Crystal; Symmetry; Theory; Result
CrZrSe3; R-3, no. 148; hybrid DFT (HSE06); theoretical band gap in one spin channel 1.89 eV
Ta2Co3Ru; P63/mmc, no. 194; DFT (r2SCAN); atomic volume 13.3 Å^3/atom
LaMgRuIn3; Pmma, no. 51; DFT (r2SCAN); "ε2^inter(0.5 eV) 38; ε2^inter(0.75 eV) 22; ε2^inter(1 eV) 19; ε2^inter(1.25 eV) 20; ε2^inter(1.5 eV) 25; ε2^inter(2 eV) 25"
Y2Fe3Rh; P63/mmc, no. 194; DFT (r2SCAN); density of electronic states at εF 0.62 per eV per atom